Q: What does r2SCAN+rVV10 give for tetragonal copper indium tin selenide CuInSnSe$_4$ (space group I$\bar{4}$)?
A: The C$_V$ at 50 K is 70.0 J/(mol K), the C$_V$ at 100 K is 123.9 J/(mol K), the C$_V$ at 200 K is 158.2 J/(mol K), the C$_V$ at 298 K is 166.6 J/(mol K), the C$_V$ at 600 K is 172.9 J/(mol K) and the C$_V$ at 1000 K is 173.6 J/(mol K).